Calculated properties

crystal & space group & theory & energy relative to the composition-weighted average of Sr2PtCd3Ga4 and Sr2PtCd3Al4 in their P-4m2 forms [meV atom⁻¹] \\
\hline
Sr4Pt2Cd6Al7Ga & I-42m & DFT-PBEsol & -1.276 \\